Mg2Hg3Zn3Te8 in P3m1 / HSE06 / conventional cell volume 521.3 Å³ / number of formula units Z 1
SrYO4 in Cm / HSE06 / conventional cell volume 182.2 Å³ / number of atoms in the cell 12
tetragonal TaAl$_{8}$ in I4/mmm / optPBE-vdW / conventional cell volume (18 atoms) 298.9 Å³
hexagonal SrIn in P6$_{3}$/mmc / GGA-PBEsol / conventional cell volume 314.6 Å³ / number of atoms in the cell 8
stannite Ag2ZnGeS4 / HSE12s / conventional cell volume (Z = 2) 348.5 Å³
hexagonal CsCuCl$_{3}$ in P6$_{3}$/mmc / CHGNet 0.3.0 (machine-learned potential) / conventional cell volume (10 atoms) 278.7 Å³
monoclinic Pb$_{5}$ZnSe$_{6}$ in C2/m / r²SCAN / conventional cell volume (Z = 2) 667.0 Å³
In4AlN4Sb in Imm2 / GAM / conventional cell volume (20 atoms) 394.9 Å³
monoclinic Mg$_{4}$N$_{2}$S in P2/m / r²SCAN / conventional cell volume (7 atoms) 107.7 Å³
cubic Mg in Im-3m / SevenNet-0 (machine-learned potential) / conventional cell volume (2 atoms) 45.58 Å³
Rb5NaS2Te in P4/mmm / SevenNet-l3i5 (machine-learned potential) / conventional cell volume 450.4 Å³ / number of atoms in the cell 9
hexagonal PdNi in P-6m2 / AM05 / conventional cell volume (2 atoms) 25.49 Å³
monoclinic BaCuInS$_{3}$ in Cm / r2SCAN+rVV10 / conventional cell volume (Z = 2) 290.3 Å³
HgCdSTe in R3m / GGA-PBEsol / conventional cell volume (hexagonal axes) 354.5 Å³ / number of formula units Z 3
tetragonal Pt$_{6}$AuAl in P4/mmm / r²SCAN / conventional cell volume (8 atoms) 122.2 Å³ / volume per atom 15.27 Å³
ilmenite-type ZnGeO3 in R-3 / r2SCAN+rVV10 / conventional cell volume (hexagonal axes, Z = 6) 293.4 Å³
Cs3ErF6 in C2/m / r²SCAN / conventional cell volume 468.8 Å³ / number of formula units Z 2
Zn3S2Se in P3m1 / MACE-MPA-0 (machine-learned potential) / conventional cell volume (12 atoms) 256.2 Å³
monoclinic LiBS$_{2}$O$_{8}$ in Pc / r²SCAN / conventional cell volume 610.6 Å³ / number of formula units Z 4 / volume per atom 12.72 Å³
tetragonal Mo$_{4}$B in P-4m2 / r²SCAN / conventional cell volume 1080 Å³ / number of atoms in the cell 80
tetragonal YNi$_{2}$B$_{2}$C in I4/mmm / GGA-PBE / conventional cell volume 130.6 Å³ / number of formula units Z 2
monoclinic SrZn$_{2}$Sn$_{2}$ in P2$_{1}$/m / OFR2 / conventional cell volume (10 atoms) 236.1 Å³
hexagonal Y$_{6}$CoBi$_{2}$ in P-62m / r²SCAN / conventional cell volume (9 atoms) 253.0 Å³
monoclinic SnSi$_{3}$O$_{8}$ in C2/m / GGA-PBE / conventional cell volume 217.6 Å³ / number of atoms in the cell 24
rhombohedral Ti$_{2}$ON in R-3m / r²SCAN / conventional cell volume (hexagonal axes, Z = 3) 116.2 Å³
tetragonal Ba$_{3}$Ti$_{2}$O$_{6}$ in I4/mmm / SevenNet-l3i5 (machine-learned potential) / conventional cell volume 359.3 Å³ / number of formula units Z 2
tetragonal CsAgWO$_{4}$ in I-4 / r2SCAN+rVV10 / conventional cell volume 296.2 Å³ / number of formula units Z 2 / volume per atom 21.16 Å³
Rb3Cu8Se6 in C2/m / r²SCAN / conventional cell volume 722.2 Å³ / number of atoms in the cell 34
orthorhombic RuS$_{2}$ in Pbca / r²SCAN / conventional cell volume (24 atoms) 363.1 Å³
cubic Mg$_{4}$Te$_{3}$O in P-43m / r2SCAN+rVV10 / conventional cell volume (8 atoms) 208.1 Å³
rhombohedral Cr$_{2}$S$_{3}$ / r2SCAN+rVV10 / conventional cell volume (hexagonal axes) 507.9 Å³ / number of formula units Z 6
rutile RuO$_{2}$ / HSE06 / conventional cell volume 61.22 Å³ / number of atoms in the cell 6 / volume per atom 10.20 Å³